tetragonal SnO(001) with a cubic TbHg(100) overlayer | r2SCAN+rVV10 (remark: this method failed a lab check: work of separation) | work of separation: 1.09 J m⁻²
tetragonal ZnGeAs2(110) with a tetragonal ZnSnAs2(110) overlayer | r2SCAN+rVV10 | work of separation: 1.64 J m⁻² | closest approach of atoms across the junction: 2.43 angstrom | interface dipole: -0.09 eV
monoclinic NbTe2(20-1) with a CsCl-type LiTl(110) overlayer | r2SCAN+rVV10 | work of separation: 0.83 J m⁻² | d_min (film–substrate): 2.71 angstrom | work function difference (LiTl minus NbTe2): -1.26 eV
cubic GaP(110) with a chalcopyrite AgInTe2(110) overlayer | r2SCAN+rVV10 | work of separation: 0.57 J m⁻² | d_min (film–substrate): 2.44 angstrom | interface dipole: -0.22 eV